First-principles data

[r2SCAN] triclinic BaSr(TeO₃)₂ (space group P1, no. 1): unit cell volume = 185.9 Å³, number of formula units Z = 1, volume per atom = 18.59 Å³
[r2SCAN] hexagonal Y₂FeIr₃ (space group P6₃/mmc, no. 194): cell volume (12 atoms) = 210.6 Å³, volume per atom = 17.55 Å³
[PBEsol] cubic Al₂AsSb (space group F4̄3m, no. 216): cell volume V = 1667 Å³, number of formula units Z = 16
[LDA] trigonal Bi₂SbS₃ (space group P3m1, no. 156): unit cell volume (12 atoms) = 301.7 Å³, volume per atom = 25.14 Å³
[r2SCAN] W2Re2Al11 (space group P-1): cell volume = 230.2 Å³, number of atoms in the cell = 15, volume per atom = 15.35 Å³
[r2SCAN+rVV10] orthorhombic thallium lead iodide (space group Cmcm, no. 63): unit-cell volume (20 atoms) = 812.2 Å³
[PET-OMAD-S (machine-learned potential)] monoclinic ordered Ga₀.₈In₀.₂P₀.₆As₀.₄ (space group Cm, no. 8): unit cell volume = 441.9 Å³, number of atoms in the cell = 20
[r2SCAN+D4] GaI2Br (space group P21/c): cell volume V = 637.6 Å³, number of atoms in the cell = 16, volume per atom = 39.85 Å³
[r2SCAN] triclinic Ca₄HfN₄ (space group P1̄, no. 2): cell volume V (18 atoms) = 301.9 Å³
[PBEsol] orthorhombic Mn₂VCo₆Ge₃ (space group Immm, no. 71): cell volume (Z = 2) = 273.8 Å³
[r2SCAN+D3] monoclinic MgSiO₂(OH)₂ (space group Pm, no. 6): unit cell volume (Z = 1) = 60.80 Å³, volume per atom = 7.600 Å³
[r2SCAN] marcasite-type RuP2 (space group Pnnm): unit cell volume (Z = 2) = 87.48 Å³
[r2SCAN] AgMg2AlTe4 (space group I-42m): cell volume (Z = 2) = 517.8 Å³, volume per atom = 32.36 Å³
[r2SCAN+rVV10] orthorhombic Rb₃Ag₂Cl₅ (space group Immm, no. 71): unit cell volume (20 atoms) = 541.6 Å³
[PBE] hexagonal Cr₃Fe₂Sn₃ (space group P6₃/mmc, no. 194): volume of the unit cell (16 atoms) = 265.1 Å³, volume per atom = 16.57 Å³
[r2SCAN] cubic Fe₂RhGa (space group F4̄3m, no. 216): volume of the unit cell = 204.2 Å³, number of formula units Z = 4
[r2SCAN] Ba3GeO5 (space group P-43m): unit cell volume = 172.8 Å³, number of formula units Z = 1
[r2SCAN] orthorhombic TaVO₄ (space group Pmn2₁, no. 31): unit cell volume = 134.5 Å³, number of formula units Z = 2
[r2SCAN] tetragonal ThOsIrSi₂ (space group P4/nmm, no. 129): unit cell volume (10 atoms) = 173.9 Å³
[PBEsol] orthorhombic LaZr₂CoIr (space group Cmcm, no. 63): volume of the conventional unit cell (20 atoms) = 416.3 Å³, volume per atom = 20.82 Å³
[r2SCAN] monoclinic CaTh₂Sc (space group P2₁/m, no. 11): unit-cell volume = 1608 Å³, number of atoms in the cell = 48
[PET-OMat-S+D3(BJ) (machine-learned potential)] orthorhombic WMoSe₃Te (space group Pmn2₁, no. 31): cell volume V = 252.8 Å³, number of formula units Z = 2
[PBEsol] Sn2SeTe (space group P4/mmm): cell volume = 115.3 Å³, number of atoms in the cell = 4
[vdW-DF2] tetragonal HfTaCu (space group P4/nmm, no. 129): unit cell volume (6 atoms) = 112.4 Å³
[PET-MAD-S 1.6 (machine-learned potential)] hexagonal silicon carbide (space group P6̄m2, no. 187): unit cell volume = 17.31 Å³, number of atoms in the cell = 2
[PBEsol] MoIr3 (space group P63/mmc): cell volume V = 113.9 Å³, number of atoms in the cell = 8
[r2SCAN] ScTiNi (space group Pnma): unit-cell volume = 200.7 Å³, number of atoms in the cell = 12
[r2SCAN+rVV10] rhombohedral CsPrSe₂ (space group R3̄m, no. 166): unit-cell volume (hexagonal axes) = 417.0 Å³, number of formula units Z = 3
[r2SCAN] orthorhombic Tl₃TcO₅ (space group Pmma, no. 51): volume of the conventional unit cell (18 atoms) = 346.0 Å³
[PET-OMat-S (machine-learned potential)] hexagonal titanium carbide (space group P6/mmm, no. 191): unit cell volume (6 atoms) = 63.80 Å³
[LDA] rhombohedral ordered ZnSe₀.₅Te₀.₅ (space group R3m, no. 160): unit-cell volume (hexagonal axes, 12 atoms) = 337.2 Å³
[AM05] hexagonal Hf₆NiGa₂ (space group P6̄2m, no. 189): unit cell volume (9 atoms) = 167.4 Å³